First-principles data

## SnSiO3 (P2/c)
r2SCAN+SOC results
valence spin splitting: 0.00 meV
valence spin splitting coefficient α: 0.00 eV Å
conduction spin splitting: 0.00 meV
conduction spin splitting coefficient α: 0.00 eV Å

## LaIn₂SnTe₄ (No. 10)
r2SCAN+rVV10 results
unscreened plasma energy of free electrons: 2.39 eV
least unscreened plasma energy over polarisations: 1.83 eV
lowest plasmon: 13.83 eV
sunlight absorbed by an opaque piece: 55 %
daylight through a 10 nm film: 24 %
width of hyperbolic range: 0.00 eV

## RuPdGa₂ (No. 123)
r2SCAN results
formation energy: -0.51 eV per atom

## monoclinic Cu₂SiS₃ (No. 9), silicon-site aluminum, at the allowed chemical potentials that minimize its formation energy
r2SCAN with HSE06 band edges results
formation energy with Fermi level at valence band top (charge 0): 1.01 eV
formation energy with Fermi level at valence band top (charge -1): 1.19 eV

## antimony trichloride (No. 62)
r2SCAN+rVV10 shifted to the HSE06 gap results
refractive index at long wavelengths: 2.01
electronic permittivity: 4.02
refractive index at 589 nm: 2.07
birefringence at long wavelengths: 0.109
birefringence at 589 nm: 0.128
Abbe number: 21

## BiMgRuO₆ (No. 163)
r2SCAN results
remark: without LO-TO splitting
highest zone-center phonon frequency: 665 cm⁻¹

## Ag₂MgCr₂O₈ (No. 38)
HSE06 results
theoretical band gap: 2.44 eV

## melt-quenched amorphous Ge-Se-Si (40 at.% Se and 17 at.% Si, balance Ge)
r2SCAN+rVV10 results
remark: a learned potential made the glass; its conductivities tend to be high
Cahill-Pohl minimum thermal conductivity at 300 K: 0.46 W/(m K)
Cahill-Pohl minimum thermal conductivity at high temperature: 0.47 W/(m K)
longitudinal speed of sound: 3.45 km/s
transverse speed of sound: 1.97 km/s

## FeSbTe (No. 31)
r2SCAN results
mean Bader charge (Fe): 0.19 e
mean Bader charge (Sb): 0.09 e
mean Bader charge (Te): -0.28 e

## Lu₆Os₆Ga₁₆Si (No. 160)
r2SCAN results
net magnetic moment: 0.00 μB per atom

## Dy2MgSi2 (P4/mbm)
r2SCAN results
plasma frequency: 2.74 eV
rms Fermi velocity: 4.68 ×10⁵ m/s
resistivity times mean free path: 32.1 ×10⁻¹⁶ Ω m²
lowest plasma frequency: 2.41 eV
highest plasma frequency: 3.29 eV
resistivity times mean free path along best axis: 21.0 ×10⁻¹⁶ Ω m²

## TmCu4Ag (F-43m)
r2SCAN results
absorption of a small sphere in water (400 to 700 nm): 21 μm²/μm³
absorption of a small sphere in water (700 to 1350 nm): 7.1 μm²/μm³